Computed values

Q: What does DFT (r2SCAN) give for Zn2Au9Sr (I4_1/amd)?
A: The resistivity times mean free path along worst axis is 19.2 ×10⁻¹⁶ Ω m².

Task: estimate the r2SCAN+rVV10 result for ZrPu3K4S8 (R-3m).
Answer: resistivity times mean free path along worst axis 298 ×10⁻¹⁶ Ω m² and spin polarisation of current 100 %

Q: What does DFT (r2SCAN) give for La6In2Ga (P-62m)?
A: The resistivity times mean free path along worst axis is 52.0 ×10⁻¹⁶ Ω m² and the spin polarisation of current is 68 %.

Q: What does DFT (r2SCAN) give for La5Si2Bi (I4/mcm)?
A: The resistivity times mean free path along worst axis is 39.8 ×10⁻¹⁶ Ω m² and the spin polarisation of current is 22 %.

Q: What does DFT (r2SCAN) give for CoNi2Te2 (Ibam)?
A: The resistivity times mean free path along worst axis is 21.9 ×10⁻¹⁶ Ω m².

Task: estimate the DFT (r2SCAN) result for TaV4Mn5 (P4/mmm).
Answer: resistivity times mean free path along worst axis 83.4 ×10⁻¹⁶ Ω m²

Q: What does DFT (r2SCAN) give for PdGe2 (Pnnm)?
A: The resistivity times mean free path along worst axis is 17.3 ×10⁻¹⁶ Ω m².

Task: estimate the DFT (r2SCAN) result for Zn6Sc5Y (Immm).
Answer: resistivity times mean free path along worst axis 16.4 ×10⁻¹⁶ Ω m²

Q: What does r2SCAN+rVV10 give for SnLa2Se (I4_1/amd)?
A: The resistivity times mean free path along worst axis is 82.3 ×10⁻¹⁶ Ω m².

Task: estimate the r2SCAN+rVV10 result for Ti3Te5 (P-1).
Answer: resistivity times mean free path along worst axis 87.7 ×10⁻¹⁶ Ω m² and spin polarisation of current 18 %

Task: estimate the DFT (r2SCAN) result for BaPd2AgIn4 (R-3m).
Answer: resistivity times mean free path along worst axis 36.7 ×10⁻¹⁶ Ω m²

Q: What does DFT (r2SCAN) give for MgTi2Sn (P4/mmm)?
A: The resistivity times mean free path along worst axis is 31.0 ×10⁻¹⁶ Ω m².

Task: estimate the DFT (r2SCAN) result for Rh2KSbP (I4mm).
Answer: resistivity times mean free path along worst axis 252 ×10⁻¹⁶ Ω m²

Q: What does DFT (r2SCAN) give for AlBe3Ta2 (P6_3/mmc)?
A: The resistivity times mean free path along worst axis is 22.0 ×10⁻¹⁶ Ω m².

Q: What does DFT (r2SCAN) give for Ag5Sc4Sr (P4/mmm)?
A: The resistivity times mean free path along worst axis is 29.0 ×10⁻¹⁶ Ω m².

Task: estimate the DFT (r2SCAN) result for Sn3AgPt4La2 (P-4m2).
Answer: resistivity times mean free path along worst axis 35.0 ×10⁻¹⁶ Ω m²

Task: estimate the DFT (r2SCAN) result for Al4Pd2YCa (Amm2).
Answer: resistivity times mean free path along worst axis 19.2 ×10⁻¹⁶ Ω m²

Q: What does DFT (r2SCAN) give for Ga6ZnAg2 (C2/m)?
A: The resistivity times mean free path along worst axis is 18.9 ×10⁻¹⁶ Ω m².

Task: estimate the DFT (r2SCAN) result for TiZnAl6 (P4/mmm).
Answer: resistivity times mean free path along worst axis 15.1 ×10⁻¹⁶ Ω m²

Task: estimate the r2SCAN+rVV10 result for ZrTi4Te8 (R-3m).
Answer: resistivity times mean free path along worst axis 47.2 ×10⁻¹⁶ Ω m² and spin polarisation of current -27 %

Task: estimate the DFT (r2SCAN) result for La6N5F (C2/m).
Answer: resistivity times mean free path along worst axis 23.6 ×10⁻¹⁶ Ω m²

Task: estimate the DFT (r2SCAN) result for SrPdAuSi2 (I-4m2).
Answer: resistivity times mean free path along worst axis 13.9 ×10⁻¹⁶ Ω m²

Task: estimate the DFT (r2SCAN) result for Zn6P5 (R-3c).
Answer: resistivity times mean free path along worst axis 32.8 ×10⁻¹⁶ Ω m²

Q: What does DFT (r2SCAN) give for NiYSi3 (I4mm)?
A: The resistivity times mean free path along worst axis is 27.5 ×10⁻¹⁶ Ω m².